Computed values

At the DFT-r2SCAN level, FeMgPdPt (Pmm2) (remark: another spin order may be lower) shows a magnetic moment per formula unit of 3.71 μB.
According to DFT-r2SCAN, AlAuCuGaTe4 (I-4) has a magnetic moment per formula unit of 0.00 μB.
At the r2SCAN+U level, Ca2Mn2O5 (Pbam) shows a magnetic moment per formula unit of 0.00 μB.
At the DFT-HSE06 level, Ba3O8Ta2 (R-3m) shows a magnetic moment per formula unit of 0.00 μB.
According to r2SCAN+rVV10, D019 Ti3In (P63/mmc) has a magnetic moment per formula unit of 0.00 μB.
At the DFT-r2SCAN level, rhombohedral F6MgNb (remark: the magnetic order is undecided) shows a magnetic moment per formula unit of 1.00 μB.
At the r2SCAN+rVV10 level, Au2CdSe4Sn (I-42m) shows a magnetic moment per formula unit of 0.00 μB.
According to r2SCAN+rVV10, In2AlSb3 (P42/mnm) has a magnetic moment per formula unit of 0.00 μB.
At the DFT-HSE06 level, F5O7V6 (C2) shows a magnetic moment per formula unit of 11.00 μB.
At the DFT-r2SCAN level, Cu15O16 (C2/m) shows a magnetic moment per formula unit of 0.17 μB.
At the DFT-r2SCAN level, Ag7Al2 (P-3m1) shows a magnetic moment per formula unit of 0.00 μB.
At the DFT-r2SCAN level, CaCu4P2 (R-3m) shows a magnetic moment per formula unit of 0.00 μB.
According to DFT-PBEsol, BaBe5 (P6/mmm) has a magnetic moment per formula unit of 0.00 μB.
At the DFT-r2SCAN level, caesium auride oxide (P6_3/mmc) shows a magnetic moment per formula unit of 0.00 μB.
At the PBE+U level, B2K3O12V3 (P-62m) shows a magnetic moment per formula unit of 0.00 μB.
At the DFT-r2SCAN level, AsCe2NO (I-4m2) shows a magnetic moment per formula unit of 0.00 μB.